[r2SCAN] Sc3TiPt4 in No. 139: plasma frequency = 5.39 eV, rms band velocity at the Fermi level = 4.95 ×10⁵ m/s, ρ·λ = 8.83 ×10⁻¹⁶ Ω m², smallest intraband plasma frequency = 4.95 eV, maximum Drude plasma frequency = 5.59 eV, best-axis ρλ = 8.20 ×10⁻¹⁶ Ω m²
[r2SCAN] Ag2Ga13 in No. 166: plasma frequency = 5.33 eV, rms band velocity at the Fermi level = 8.07 ×10⁵ m/s, ρ·λ = 14.9 ×10⁻¹⁶ Ω m², smallest intraband plasma frequency = 4.13 eV, maximum Drude plasma frequency = 5.84 eV, best-axis ρλ = 12.7 ×10⁻¹⁶ Ω m²